Calculated properties

| Crystal | Symmetry | Case | Functional | Remark | Result | expt. |
|---|---|---|---|---|---|---|
| ZrTaSi<sub>2</sub> | R-3m | - | SevenNet-0 (machine-learned potential) | doubtful: it relaxed to a cell whose proportions differ from the given one's by over 8% | softest optical mode frequency at q = 0 (negative if unstable) 149.3 1/cm | - |
| CaCl<sub>2</sub> | Fm-3m | - | PBEsol | - | softest optical mode frequency at q = 0 (negative if unstable) 160.6 1/cm | - |
| YC<sub>6</sub> | Pm-3m | - | TPSS | - | softest optical mode frequency at q = 0 (negative if unstable) -643.9 1/cm | - |
| Ga | Cmce | -2.4% uniaxial strain along [010] | PBEsol | - | softest optical mode frequency at q = 0 (negative if unstable) 71.43 1/cm | - |
| C15 ZrV<sub>2</sub> | Fd-3m | on the lattice of ZrMo2 | PBEsol | - | softest optical mode frequency at q = 0 (negative if unstable) -65.19 1/cm | - |
| hexagonal ZnS | - | +2.25% biaxial strain in the (0001) plane, other dimensions held | LDA | - | softest optical mode frequency at q = 0 (negative if unstable) 70.80 1/cm | - |
| Ru<sub>4</sub>N | Pm-3m | on the lattice of Fe4N | PBEsol | - | softest optical mode frequency at q = 0 (negative if unstable) -160.8 1/cm | - |
| w-InN | - | +2.4% biaxial strain in the (0001) plane | GFN1-xTB (tight binding) | - | softest optical mode frequency at q = 0 (negative if unstable) 67.41 1/cm | - |
| silver subfluoride (Ag<sub>2</sub>F) | - | - | r2SCAN | - | softest optical mode frequency at q = 0 (negative if unstable) 79.42 1/cm | - |
| NiSi<sub>2</sub> | Fm-3m | +1.5% shear strain between [001] and [110] | PBEsol | - | softest optical mode frequency at q = 0 (negative if unstable) 303.9 1/cm; λ 0.273; electron mean free path at 300 K 13.28 nm | - |
| CdCl<sub>2</sub> | Pnnm | on the lattice of CaCl2 | PBEsol | - | softest optical mode frequency at q = 0 (negative if unstable) 39.86 1/cm; mean clamped-ion dielectric constant 3.822; static refractive index n(0) averaged over directions 1.955 | unstrained CdCl2 (R-3m): refractive index = 1.85 (at 589 nm, middle principal value) |
| RuW<sub>2</sub>MoC<sub>4</sub> | Pmm2 | - | SevenNet-0 (machine-learned potential) | - | softest optical mode frequency at q = 0 (negative if unstable) 53.69 1/cm | - |
| AgAl | P-6m2 | - | optB88-vdW | - | softest optical mode frequency at q = 0 (negative if unstable) 115.0 1/cm | - |
| InScAl<sub>2</sub>N<sub>4</sub> | R-3m | - | PBEsol | - | softest optical mode frequency at q = 0 (negative if unstable) 116.4 1/cm; mean clamped-ion dielectric constant 7.652; static refractive index n(0) averaged over directions 2.766; birefringence n<sub>∥</sub> − n<sub>⊥</sub> relative to the optic axis 0.026 | - |
| ScInN2 | R3m | at 2.5 GPa | PBEsol | - | softest optical mode frequency at q = 0 (negative if unstable) 103.9 1/cm; isotropic average of the lattice thermal conductivity tensor at 300 K 62.66 W/(m K); in-plane (⊥ c) lattice thermal conductivity at 300 K 74.83 W/(m K); c-axis phonon thermal conductivity κ<sub>ph</sub> at T = 300 K 38.30 W/(m K); average lattice thermal conductivity of the isotopically pure crystal at 300 K 62.96 W/(m K) | - |
| TaWCu<sub>2</sub> | Fm-3m | - | PET-MAD-S 1.6 (machine-learned potential) | - | softest optical mode frequency at q = 0 (negative if unstable) 133.5 1/cm | - |